Sr4GeBi [C2/c] was studied in r2SCAN, where its EFG tensor eigenvalue V$_{zz}$ for Ge equals 12.9 ×10²¹ V/m², its Ge quadrupolar asymmetry parameter η$_Q$ equals 0.20, its magnitude of the Ge quadrupole coupling constant equals 61.2 MHz, its frequency of the uppermost Ge NQR line equals 10.2 MHz, its EFG tensor eigenvalue V$_{zz}$ for Bi equals 15.7 ×10²¹ V/m² and its Bi quadrupolar asymmetry parameter η$_Q$ equals 0.88.

Y$_4$CNS$_2$ [P2/m, no. 10] (+1.6% biaxial strain in the (001) plane) was studied in PET-MAD-S 1.6 (machine-learned potential), where its strain energy equals 6.389 meV/atom and its average of the two in-plane principal stresses (tension taken as positive) equals 3.402 GPa.

Within r²SCAN with HSE06 band edges, a Cl-for-O substitution in orthorhombic Mo$_3$Sc$_2$O$_{12}$ (site 8d at 0.17 0.36 0.2) (remark: further charges may be stable) is found to have a spectral width of the emission at T = 300 K (h⁺ capture, initial q = 0) of 0.74 eV.

Within HSE06, KCuPdF6 [P2] is found to have a magnitude of the largest Cu magnetic moment within atomic spheres of 0.83 μB and a magnitude of the largest Pd magnetic moment within atomic spheres of 0.62 μB.

Within r2SCAN, AgAlGeS4 [I-4] (at 300 K) is found to have a phonon thermal conductivity in the a direction inside one 100 nm grain of 1.3 W/mK, a lattice thermal conductivity along the b axis within a single 100 nm grain of 1.3 W/mK and a grain-interior phonon thermal conductivity parallel to c at 100 nm grain size of 1.5 W/mK.

Within r2SCAN, the (001) face of Zr-Mn-Rh compound ZrMnRh$_2$ [P4/mmm, no. 123] (terminated by half a plane of ZrMn over 2 Rh) is found to have an outward displacement of the outermost Zr atoms relative to the slab centre of -0.19 Å and an outward displacement of the outermost Mn atoms relative to the slab centre of -0.35 Å.

the Zr-Nb-Al compound Zr$_4$NbAl$_3$ [P4/mmm, no. 123] was studied in r2SCAN, where its small-sphere absorption in water over the 400–700 nm range equals 12 μm²/μm³ and its small-sphere absorption in water over the 700–1350 nm range equals 3.3 μm²/μm³.

Zr$_2$Pd$_9$Sb (zirconium palladium antimonide) [P4/mmm, no. 123] was studied in r2SCAN, where its small-sphere absorption in water over the 400–700 nm range equals 10 μm²/μm³ and its small-sphere absorption in water over the 700–1350 nm range equals 3.0 μm²/μm³.

Within r2SCAN, Ti$_3$ZrSb$_2$P$_2$ [P3m1, no. 156] is found to have a lightness in the CIE L*a*b* color space of 73, a color coordinate a* of 3, a CIE 1976 b* coordinate of -2 and a CIE 1976 a,b chroma of 3.

the W-Co-Ir compound W$_2$CoIr [P4/mmm, no. 123] was studied in r2SCAN, where its C$_{11}$ equals 409 GPa, its C$_{12}$ equals 253 GPa, its C$_{13}$ equals 209 GPa, its C$_{33}$ equals 517 GPa, its C$_{44}$ equals 202 GPa and its C$_{66}$ equals 247 GPa.

MnAlSi (manganese aluminum silicide) [I4mm, no. 107] was studied in r²SCAN + SOC (remark: The undoped crystal's own electrons and holes change the coefficient by 10 μV/K or more up to 10¹⁸ per cm³ at 600 K and up to 10¹⁹ at 900 K, and the second set's often at heavier doping and lower temperature too. Those values, of which some even have their sign reversed, hang on the gap, and on giving electrons and holes the same relaxation time. HSE06 gives these bands a gap of 2.00 eV), where its thermopower S (undoped, a direction, 600 K) equals 190 uV/K, its thermopower S (undoped, a direction, 900 K) equals 84 uV/K, its intrinsic Seebeck coefficient along the c axis at 600 K equals -927 uV/K and its intrinsic Seebeck coefficient along the c axis at 900 K equals -624 uV/K.

Within r²SCAN+U, Cu$_{32}$Cd$_{15}$FeO$_{64}$ (copper cadmium iron oxide) [I$\bar{4}$, no. 82] (remark: the magnetic order is undecided) is found to have a maximum magnetic moment on an individual atom of 4.09 μB, a saturation magnetization of 0.04 T and a magnitude of the spin polarization at the Fermi level of 25 %.

Within r²SCAN+D3(BJ)-ATM, the (110) face of K$_2$VBr$_6$ (potassium vanadium bromide) [C2/m, no. 12] (11.7 Å film) is found to have a highest spin magnetic moment among all atomic sites of 1.083 μB.

RbTlF2 [Pmc21] was studied in r2SCAN, where its effective electron mass in the b direction equals 0.30 mₑ, its conduction-band effective mass along a equals 0.39 mₑ and its effective electron mass in the c direction equals 2.4 mₑ.

BaAl$_2$P$_4$O$_{14}$ [P$\bar{1}$, no. 2] was studied in r2SCAN, where its rms displacement of P along the a axis at 298 K equals 0.063 Å, its √⟨u_b²⟩ of P at 298 K equals 0.062 Å, its √⟨u_c²⟩ of P at 298 K equals 0.062 Å, its rms displacement of O along the a axis at 298 K equals 0.083 Å, its √⟨u_b²⟩ of O at 298 K equals 0.082 Å and its √⟨u_c²⟩ of O at 298 K equals 0.082 Å.

Within r²SCAN+rVV10, SnLa$_2$O$_2$S$_3$ [Pnma, no. 62] is found to have a formation energy per atom of -2.4 eV/atom.

Within HSE06, Mn$_3$FeCr$_2$P$_6$O$_{24}$ [P1, no. 1] is found to have a calculated E$_g$ of 2.8 eV.

Within r²SCAN+rVV10, the 119Sn Mössbauer resonance in La-Sn-Bi compound La$_5$SnBi$_4$ [I4/m, no. 87] is found to have a chemical isomer shift of tin relative to SnO$_2$ or CaSnO$_3$ of 2.08 mm/s, a quadrupolar splitting for Sn of -0.36 mm/s, an EFG tensor eigenvalue V$_{zz}$ for Sn of 4.38 ×10²¹ V/m² and a Sn quadrupolar asymmetry parameter η$_Q$ of 0.00.

BiCoSnO$_5$ (bismuth cobalt tin oxide) [C2/c, no. 15] was studied in HSE06, where its calculated E$_g$ equals 2.7 eV.

InTi$_2$N MAX phase was studied in r2SCAN, where its theoretical density equals 6.52 g cm⁻³, its formation energy with respect to competing phases equals -52 meV/atom, its atomization energy per atom equals 5.35 eV/atom and its density of states at the Fermi level equals 0.54 per eV per atom. When it is measured, the density is 6.54 g/cm³ (hexagonal, X-ray density).

Ca$_4$H$_5$Si$_3$B$_5$O$_{20}$ [P1, no. 1] was studied in r2SCAN, where its hole eff. mass (13° from [110]) equals 5.4 mₑ, its m$_h$* (24° from a*) equals 10 mₑ and its m$_h$* (15° from c*) equals 45 mₑ.

An As-for-Se substitution in orthorhombic GeSe (in the growth that favours it most) was studied in r²SCAN+rVV10 with HSE06 band edges, where its energy of defect formation with the Fermi level at the gap centre equals 0.61 eV.

Within r²SCAN+rVV10, NaSmTe2 [R-3m] (at 300 K) is found to have a phonon thermal conductivity in the a direction inside one 100 nm grain of 2.2 W/mK, a lattice thermal conductivity along the b axis within a single 100 nm grain of 2.2 W/mK and a grain-interior phonon thermal conductivity parallel to c at 100 nm grain size of 0.95 W/mK.

A Si-for-Al substitution in ordered Ga$_{0.25}$Al$_{0.75}$N [Pm, no. 6] (site 1b at 1.0 0.5 0.5) was studied in DD-RSH-CAM, where its transition level ε(+/0) measured from the VBM equals 5.64 eV and its transition level ε(+/0) measured down from the CBM equals 0.05 eV.